Calculated properties

LuRu (space group Pm-3m); r²SCAN; unit-cell volume (2 atoms): 36.34 Å³
KRb3Sr4BiAs3 (space group I4mm); optPBE-vdW; conventional cell volume: 999.2 Å³; number of atoms in the cell: 24
VRh (space group Cmmm, no. 65); r²SCAN; volume of the unit cell: 107.5 Å³; number of formula units Z: 4
Ba3SnSe3Cl2 (space group P63/mcm); r²SCAN+rVV10; unit cell volume: 528.1 Å³; number of formula units Z: 2
In$_{2}$PAs (space group P3m1, no. 156); GGA-PBE; volume of the unit cell: 111.3 Å³; number of formula units Z: 1
Ba2Ca2SbBiS (space group I4mm); SevenNet-0 (machine-learned potential); unit cell volume (14 atoms): 510.1 Å³
NiWMo$_{2}$ (space group Cmm2, no. 35); EAM (force field) (remark: doubtful: it relaxed to a cell whose proportions differ from the given one's by over 8%); unit-cell volume (Z = 2): 119.8 Å³; volume per atom: 14.97 Å³
C15 SmRh$_{2}$; r²SCAN-L; unit cell volume: 439.9 Å³; number of atoms in the cell: 24
Ti2W3SbAs9 (space group C2/m); r²SCAN; unit cell volume: 1065 Å³; number of atoms in the cell: 60
SrCa$_{2}$SbO$_{6}$ (space group P1, no. 1); r²SCAN; cell volume (Z = 1): 147.0 Å³; volume per atom: 14.70 Å³
MgTi$_{2}$Pd$_{2}$ (space group I4/mmm, no. 139); r²SCAN; unit cell volume (10 atoms): 158.3 Å³
FeCrO3 (space group R3c); r²SCAN; unit cell volume (hexagonal axes): 293.7 Å³; number of atoms in the cell: 30
PHF$_{2}$ (space group P2$_{1}$2$_{1}$2$_{1}$, no. 19); PET-OMat-S+D3(BJ) (machine-learned potential); conventional cell volume: 206.0 Å³; number of formula units Z: 4
Fe$_{2}$V$_{4}$O$_{13}$ (space group P2/m, no. 10); r²SCAN+U; volume of the unit cell (Z = 1): 367.1 Å³
cesium hexabromotungstate(IV) (space group #123); r²SCAN+rVV10; cell volume (Z = 1): 296.9 Å³
InAg$_{6}$Al (space group P4/mmm, no. 123); r²SCAN; unit cell volume: 140.2 Å³; number of formula units Z: 1
LiLaRu$_{2}$O$_{6}$ (space group P4/mmm, no. 123); SevenNet-l3i5 (machine-learned potential); volume of the conventional unit cell: 123.2 Å³; number of formula units Z: 1; volume per atom: 12.32 Å³
ordered In$_{1.5}$Al$_{0.5}$Se$_{3}$ (space group Pm, no. 6); r²SCAN+rVV10; unit-cell volume (10 atoms): 264.4 Å³
Ba$_{5}$Pb$_{3}$O$_{8}$ (space group I4mm, no. 107); r²SCAN+D3(BJ); unit-cell volume: 619.6 Å³; number of atoms in the cell: 32
V$_{3}$W$_{5}$ (space group Im$\bar{3}$m, no. 229); GGA-PBEsol; cell volume: 233.5 Å³; number of atoms in the cell: 16
PdZrF8 (space group Cm); r²SCAN+rVV10; unit-cell volume (Z = 16): 1938 Å³
TiAl5TaRe2 (space group Cm); r²SCAN; cell volume V (Z = 2): 273.2 Å³
ScIn$_{3}$Ga$_{4}$O$_{12}$ (space group C2/m, no. 12); r²SCAN; unit cell volume: 455.5 Å³; number of atoms in the cell: 40
Cu2AlInW4O16 (space group C2); r²SCAN+D3(BJ)-ATM; volume of the conventional unit cell (48 atoms): 527.1 Å³
AlB2-type MgB$_{2}$ (space group P6/mmm, no. 191); DFT-LDA; unit cell volume (Z = 1): 27.70 Å³; volume per atom: 9.234 Å³
ZrFe$_{6}$Ge$_{4}$ (space group R$\bar{3}$m, no. 166); r²SCAN; unit cell volume (hexagonal axes, Z = 3): 450.8 Å³
ScO$_{2}$ (space group Immm, no. 71); PET-MAD-S 1.6 (machine-learned potential); unit-cell volume: 130.8 Å³; number of formula units Z: 4; volume per atom: 10.90 Å³
Cs$_{3}$TlF$_{6}$ (space group R$\bar{3}$c, no. 167); GGA-PBEsol; volume of the unit cell (hexagonal axes, Z = 6): 1462 Å³
ScAuTe$_{2}$ (space group R$\bar{3}$m, no. 166); HSE; volume of the conventional unit cell (hexagonal axes): 316.3 Å³; number of formula units Z: 3
Pm$_{3}$AuO$_{6}$ (space group P$\bar{1}$, no. 2); r²SCAN; unit-cell volume: 147.4 Å³; number of formula units Z: 1
GeAs2Te5 (space group Pnma); r²SCAN+rVV10; cell volume V (Z = 4): 1191 Å³
V2IrC (space group R3m); PET-OMat-S (machine-learned potential); volume of the conventional unit cell (hexagonal axes): 139.0 Å³; number of formula units Z: 3